Formula; Space group; Functional; Remark; Result
Th3C2N; P-3m1; DFT-r2SCAN; -; net moment 0.00 μB/formula unit
TiTa2Nb2; I4/mmm, tetragonal; DFT-r2SCAN; -; total spin moment per formula unit 0.00 μB
double perovskite Ca3WO6; -; r2SCAN+U; -; magnetic moment 0.00 μB per formula unit
LiCuIn2Te4; I-4, tetragonal; DFT-r2SCAN; -; net moment per formula unit 0.00 μB
Fe2CoNi; Cmcm; DFT-PBE; another spin order may be lower; net moment 7.63 μB per formula unit
BaSn4Te5; I4/m, tetragonal; DFT-r2SCAN; -; net moment 0.00 μB/formula unit
NdCuO3; Pbcm; DFT-r2SCAN; 4f moments left out; net magnetic moment 0.00 μB per formula unit
TaMnPd6; P4/mmm, tetragonal; r2SCAN+SOC; -; total magnetic moment 4.65 μB/formula unit
CaTa2Ni4; P4/mmm; DFT-r2SCAN; the magnetic order is undecided; magnetic moment per formula unit 0.1 μB
EuGdCuO4; I4mm; r2SCAN+U; -; net magnetic moment per formula unit 0.00 μB
La2Pt2O7; Fd-3m, cubic; DFT-PBEsol; -; net moment 0.00 μB per formula unit
Au2NiFeF7; Imma, orthorhombic; DFT-r2SCAN; another spin order may be lower; magnetic moment per formula unit 3.00 μB
Mn4FeIr3; I4/mmm, tetragonal; BLYP+SOC; another spin order may be lower; net magnetic moment per formula unit 14.68 μB
half-Heusler YPdSb; -; r2SCAN+rVV10; -; magnetic moment per formula unit 0.00 μB
Bi2CoTe5; P-3; r2SCAN+rVV10; -; net moment 0.00 μB/formula unit
La3Ni4Si4; Immm, orthorhombic; DFT-PBEsol; -; magnetic moment per formula unit 0.00 μB
Tl2ReCl6; Fm-3m, cubic; DFT-PBEsol; not the ground state; net magnetic moment 3.00 μB/formula unit
Ba2RhIr3; Pmna, orthorhombic; DFT-r2SCAN; -; net magnetic moment 1.17 μB per formula unit
AgTcF6; R-3; DFT-r2SCAN; -; net moment 2.0 μB/formula unit
LaOsC; P42/mmc, tetragonal; DFT-PBE; -; net moment 0.00 μB/formula unit
BaGeSe3; Cmc21; r2SCAN+rVV10; -; magnetic moment 0.00 μB/formula unit
Y6CuAg2; P-62m, hexagonal; r2SCAN+rVV10; -; total spin moment per formula unit 2.90 μB
LaCoGe; P4/nmm, tetragonal; DFT-r2SCAN; -; net magnetic moment per formula unit 0.00 μB
Sn4Se3S; R-3m, rhombohedral; r2SCAN+rVV10; -; magnetic moment per formula unit 0.00 μB
AlS; P63/mmc, hexagonal; DFT-r2SCAN; -; magnetic moment 0.00 μB/formula unit
MnFe3Se4F4; P3m1; r2SCAN+rVV10; another spin order may be lower; net moment 15.02 μB/formula unit
LiMgF3; R-3, rhombohedral; PBE0; -; magnetic moment 0.00 μB per formula unit
Zr5VSb2; I4/mcm, tetragonal; DFT-r2SCAN; -; total spin moment per formula unit 0.00 μB
ZnSi5P4; I4/m; DFT-PBEsol; -; net moment per formula unit 0.00 μB
Cs2Zr11NbTe8; Pmma, orthorhombic; DFT-r2SCAN; -; net magnetic moment 0.00 μB/formula unit
La2RuMnO6; Fm-3m, cubic; DFT (LDA); another spin order may be lower; total magnetic moment 3.91 μB/formula unit
Pt4H; Pm-3m, cubic; r2SCAN+rVV10; the magnetic order is undecided; net magnetic moment 0.00 μB per formula unit